First-principles data

GeSnO$_{2}$ [P4mm] was studied in DFT-LDA, where its unit cell volume equals 60.36 Å³ and its number of formula units Z equals 1.
LaSr$_{2}$NaTe$_{4}$ [P2/m] was studied in PBEsol+D3, where its unit cell volume (8 atoms) equals 269.4 Å³ and its volume per atom equals 33.67 Å³.
C$_{16}$H$_{19}$FO [P2$_{1}$] was studied in r2SCAN+rVV10, where its unit cell volume (Z = 2) equals 607.5 Å³.
HfPS [P4/nmm] was studied in MACE-MPA-0 (machine-learned potential), where its unit cell volume equals 97.92 Å³ and its number of formula units Z equals 2.